Simulation summary

Ca3Mg2Au3 (space group P63/mcm)
functional: r²SCAN
energy above hull (E_hull): 43 meV atom⁻¹
atomisation energy per atom: 3.18 eV/atom
Fermi-level density of states: 0.56 per eV per atom
γ_bare: 10.48 mJ/(mol K²)
density ρ: 6.59 g/cm³
ΔE_f with SOC: -0.699 eV/atom

AgYLa4 (space group P4/mmm)
functional: r²SCAN
energy above hull (E_hull): 27 meV atom⁻¹
atomisation energy per atom: 3.87 eV/atom
Fermi-level density of states: 0.98 per eV per atom
γ_bare: 13.86 mJ/(mol K²)
density ρ: 6.07 g/cm³

Ga3La5 (space group P4/ncc)
functional: r²SCAN
energy above hull (E_hull): 0.0 meV atom⁻¹
atomisation energy per atom: 4.08 eV/atom
Fermi-level density of states: 0.77 per eV per atom
γ_bare: 14.48 mJ/(mol K²)
density ρ: 6.24 g/cm³

In7Zn4La3 (space group C2/m)
functional: r²SCAN
energy above hull (E_hull): 43 meV atom⁻¹
atomisation energy per atom: 2.96 eV/atom
Fermi-level density of states: 0.40 per eV per atom
γ_bare: 13.2 mJ/(mol K²)
density ρ: 7.35 g/cm³

LaGeBi (space group Cmcm)
functional: r2SCAN, harmonic, at constant volume
isochoric heat capacity at 298 K from r2SCAN harmonic lattice dynamics: 73.2 J/(mol K)

CoHf6Te2 (space group P-62m), on the lattice of Hf6CoSe2
functional: PBEsol+DMFT
Sommerfeld coefficient γ: 10.962 mJ/(mol K²)

MgCa2N (space group R-3m)
functional: r²SCAN
energy above hull (E_hull): 59 meV atom⁻¹
atomisation energy per atom: 3.30 eV/atom
Fermi-level density of states: 0.31 per eV per atom
γ_bare: 2.88 mJ/(mol K²)
density ρ: 2.05 g/cm³

Ni2FeCr (space group P4/mmm)
functional: r²SCAN
energy above hull (E_hull): 61 meV atom⁻¹
atomisation energy per atom: 4.39 eV/atom
Fermi-level density of states: 0.58 per eV per atom
γ_bare: 5.48 mJ/(mol K²)
density ρ: 8.21 g/cm³